| Compound | Symmetry | Functional | Result |
|---|---|---|---|
| Be5Al3B4 | P-4m2 | DFT-PBE | unit cell volume (Z = 1) 116.3 Å³ |
| cubic Ta2Y | Fd-3m | DFT-PBE | volume of the unit cell (24 atoms) 535.9 Å³ |
| Tl2TiO5 | Pnma | DFT-HSE06 | unit cell volume (Z = 4) 406.1 Å³; volume per atom 12.69 Å³ |
| triclinic Ti3Fe9O16 | P-1 | r2SCAN+U | cell volume (56 atoms) 618.8 Å³ |
| orthorhombic TiLaAs2 | Cmcm | r2SCAN+rVV10 | unit-cell volume 372.8 Å³; number of formula units Z 4 |
| BaTaNbF6 | P312 | DFT-r2SCAN | volume of the conventional unit cell 135.3 Å³; number of atoms in the cell 9 |
| orthorhombic Pt2FeV | Pmmn | SevenNet-0 (machine-learned potential) | unit cell volume 112.6 Å³; number of atoms in the cell 8; volume per atom 14.07 Å³ |
| tetragonal SnTiZr2 | P4/mmm | DFT-PBEsol | cell volume V (4 atoms) 80.25 Å³ |
| tetragonal BeZnSi2N4 | I-4 | r2SCAN+rVV10 | volume of the unit cell 147.7 Å³; number of formula units Z 2 |
| monoclinic InAgSc4 | C2/m | DFT-r2SCAN | volume of the unit cell (12 atoms) 269.0 Å³; volume per atom 22.42 Å³ |
| ZrCo2Si2 | I4/mmm | DFT-r2SCAN | volume of the unit cell (10 atoms) 132.8 Å³ |
| MgBeSi2As4 | I-4 | DFT-HSE06 | cell volume (Z = 2) 338.1 Å³ |